With DFT (r2SCAN), we obtain for Mg2CdZnS4 in Pmn21 a total magnetization per formula unit of 0.00 μ_B.

Calculations on Ba2Sc2CoO6 in Fmmm with DFT (r2SCAN) (remark: another spin order may be lower) yield a total magnetization per formula unit of 2.50 μ_B.

Calculations on SrRhAs2 in Cmcm with DFT (r2SCAN) yield a total magnetization per formula unit of 0.00 μ_B.

With DFT-PBEsol, we obtain for CoCuBe in P4/mmm (remark: the magnetic order is undecided) a total magnetization per formula unit of 0.37 μ_B.

With DFT (r2SCAN), we obtain for hexagonal PW in P63/mmc, #194 a total magnetization per formula unit of 0.00 μ_B.

With r2SCAN+rVV10, we obtain for hexagonal O10P4 a total magnetization per formula unit of 0.00 μ_B.

With DFT (LDA), we obtain for rhombohedral MgO3Ru in R-3, #148 a total magnetization per formula unit of 0.35 μ_B.

Calculations on hexagonal AgSnSr in P-6m2, #187 with DFT (r2SCAN) yield a total magnetization per formula unit of 0.00 μ_B.

With DFT (r2SCAN), we obtain for Sc3MgN in P21/m a total magnetization per formula unit of 0.00 μ_B.

Calculations on cubic H6Mn2Re in Fm-3m, #225 with r2SCAN+rVV10 yield a total magnetization per formula unit of 0.00 μ_B.

Calculations on monoclinic AlF2MoNaO4 in P21/c, #14 with DFT (r2SCAN) yield a total magnetization per formula unit of 0.00 μ_B.

Calculations on Ni3PdSb3 in Pbcm with r2SCAN+rVV10 yield a total magnetization per formula unit of 0.00 μ_B.

With r2SCAN+rVV10, we obtain for orthorhombic AsNSr3 in Pnma, #62 a total magnetization per formula unit of 0.00 μ_B.

Calculations on L12 MnPd3 in Pm-3m with DFT-PBEsol (remark: other calculations of this phase find no net moment) yield a total magnetization per formula unit of 4.55 μ_B.

With r2SCAN+rVV10, we obtain for monoclinic Hf2S3Se3 in Pm, #6 a total magnetization per formula unit of 0.00 μ_B.

Calculations on CdCl2-type Br2Cd in R-3m, #166 with r2SCAN+rVV10 yield a total magnetization per formula unit of 0.00 μ_B.

With DFT (LDA), we obtain for tetragonal CoMn2Ni in P4/mmm, #123 a total magnetization per formula unit of 8.42 μ_B.

With DFT (LDA), we obtain for cubic NpPd3 in Pm-3m, #221 a total magnetization per formula unit of 0.00 μ_B.

With r2SCAN+U, we obtain for Cs2CrBr4 in P4/mmm a total magnetization per formula unit of 0.00 μ_B.

Calculations on Cs2CuPu3O12 in C2/m with DFT (r2SCAN) yield a total magnetization per formula unit of 0.00 μ_B.

Calculations on cubic PbTiO3 in Pm-3m with hybrid DFT (HSE06) yield a total magnetization per formula unit of 0.00 μ_B.

With DFT (r2SCAN), we obtain for cubic BaBi2O6Rb in Fm-3m, #225 a total magnetization per formula unit of 0.00 μ_B.

With DFT (r2SCAN), we obtain for trigonal C2NZr6 in P-31m, #162 a total magnetization per formula unit of 1.46 μ_B.

With DFT (r2SCAN), we obtain for hexagonal Mn2NbSb3 in P63/mcm, #193 a total magnetization per formula unit of 8.13 μ_B.

Calculations on orthorhombic Mo2N4V in Pnnm, #58 with DFT (r2SCAN) yield a total magnetization per formula unit of 0.00 μ_B.

Calculations on rhombohedral C2HfW in R-3m, #166 with DFT (r2SCAN) yield a total magnetization per formula unit of 0.00 μ_B.

Calculations on trigonal MgN2Th in P3m1, #156 with r2SCAN+rVV10 yield a total magnetization per formula unit of 0.00 μ_B.

Calculations on rhombohedral Co3FeGe in R3m, #160 with DFT (r2SCAN) yield a total magnetization per formula unit of 7.68 μ_B.

With r2SCAN+rVV10, we obtain for Sr2CdBiAs in Cmc21 a total magnetization per formula unit of 0.00 μ_B.

With DFT (r2SCAN), we obtain for hexagonal Cs2Sb4SnZn3 in P-6m2, #187 a total magnetization per formula unit of 0.00 μ_B.

With r2SCAN+rVV10, we obtain for TiO(CO3) in Pbca a total magnetization per formula unit of 0.00 μ_B.

With DFT (r2SCAN), we obtain for orthorhombic O20Sn3Ti7 in Cmmm, #65 a total magnetization per formula unit of 0.00 μ_B.